Simulation summary

Formula, Space group, Method, Remark, Result
InGa4P2Sb3, Imm2, PBEsol, -, unit-cell volume 516.6 Å³; number of formula units Z 2
InGa2N3, Cmc21, PBEsol, -, unit-cell volume 302.3 Å³; number of formula units Z 4
BaGa2Ge2, I4/mmm, mBEEF, -, unit-cell volume (Z = 2) 233.9 Å³
AgAl2SiSr, "Imm2, orthorhombic", r2SCAN+SOC, -, unit-cell volume (Z = 2) 208.0 Å³
GaMg8, "I4/mmm, tetragonal", r2SCAN+D3(BJ), -, unit-cell volume 377.6 Å³; number of atoms in the cell 18
CaCuPtSi2, "I-4m2, tetragonal", HSE06, -, unit-cell volume 168.6 Å³; number of formula units Z 2
Bi2In2Se5, "P-3m1, trigonal", SevenNet-0+D3(BJ) (machine-learned potential), -, unit-cell volume 240.5 Å³; number of atoms in the cell 9; volume per atom 26.72 Å³
GaAl3PSb3, R3m, PET-MAD-S 1.6 (machine-learned potential), -, unit-cell volume (hexagonal axes) 652.5 Å³; number of formula units Z 3
Cd3STe3Zn, "R3m, rhombohedral", PBEsol, -, "unit-cell volume (hexagonal axes, 24 atoms) 721.1 Å³"
Li2MgCdF6, P4/mmm, r2SCAN+D3(BJ), -, unit-cell volume (10 atoms) 141.8 Å³
B2SiTi3, "P63/mmc, hexagonal", PBE, -, unit-cell volume 158.0 Å³; number of formula units Z 2; volume per atom 13.17 Å³
La2ScInO6, P21/c, PBE, -, unit-cell volume (20 atoms) 280.5 Å³
Au, -, SCAN+rVV10, -, unit-cell volume (4 atoms) 67.85 Å³
VCrIr3Co3, P-6m2, r2SCAN, doubtful, unit-cell volume (Z = 1) 101.7 Å³
Ni2Ga, P2/m, r2SCAN, -, unit-cell volume 68.34 Å³; number of formula units Z 2; volume per atom 11.39 Å³
Heusler TiAlCo2, Fm-3m, MACE-MPA-0 (machine-learned potential), -, unit-cell volume 198.1 Å³; number of atoms in the cell 16; volume per atom 12.38 Å³
In2La2MgZn, "Cmme, orthorhombic", r2SCAN, -, unit-cell volume 667.5 Å³; number of formula units Z 4
Li2TaNbO6, Amm2, PBEsol, -, unit-cell volume 278.5 Å³; number of formula units Z 2
AlGa3In2N6, "P3m1, trigonal", r2SCAN, -, unit-cell volume 150.9 Å³; number of atoms in the cell 12
AuGa2NiZn4, "P4/mmm, tetragonal", r2SCAN, -, unit-cell volume (8 atoms) 119.3 Å³
Br2Ca3ClP, "P4/mmm, tetragonal", PBEsol, -, unit-cell volume 189.9 Å³; number of formula units Z 1; volume per atom 27.13 Å³
ILaS, "Pbca, orthorhombic", r2SCAN+rVV10, -, unit-cell volume 762.2 Å³; number of atoms in the cell 24
NbTa2, "I4/mmm, tetragonal", r2SCAN, -, unit-cell volume (6 atoms) 108.1 Å³
PtPd2, I4/mmm, MACE-MPA-0 (machine-learned potential), -, unit-cell volume (6 atoms) 92.79 Å³
IrPd3Y2, "R-3m, rhombohedral", MACE-MPA-0 (machine-learned potential), -, "unit-cell volume (hexagonal axes, Z = 3) 343.6 Å³"
gamma-MnO2, "C2/m, monoclinic", HSE06, -, unit-cell volume 172.1 Å³; number of atoms in the cell 18
B4Fe2Nb3Ta, "Amm2, orthorhombic", r2SCAN, -, unit-cell volume (20 atoms) 227.8 Å³
C6H8CdI2N4, C2/c, r2SCAN+rVV10, -, unit-cell volume (84 atoms) 1130 Å³
PbRh, "P6/mmm, hexagonal", PBEsol, -, unit-cell volume (Z = 3) 123.5 Å³; volume per atom 20.59 Å³
PdPt3SiSn3Ti4, "R3m, rhombohedral", rSCAN, -, unit-cell volume (hexagonal axes) 681.7 Å³; number of formula units Z 3; volume per atom 18.94 Å³
HfO16Ti6Zr, "Pmmm, orthorhombic", TPSS, -, unit-cell volume 267.9 Å³; number of atoms in the cell 24
CuAgHgSiS4, Pc, r2SCAN, -, unit-cell volume (Z = 2) 331.5 Å³